Simulation summary

crystal & space group & theory & clamped-ion dielectric permittivity ε(∞) & phonon contribution to the static permittivity & optical refractive index & birefringence & reflectance R (hν < E$_g$) & electronic contribution to the polarizability [Å³ per formula unit] \\
\hline
orthorhombic SrAu$_2$P$_4$ & Fddd, no. 70 & r2SCAN & 11.5 & 7.21 & 3.39 & 0.700 & 0.296 & 29.0 \\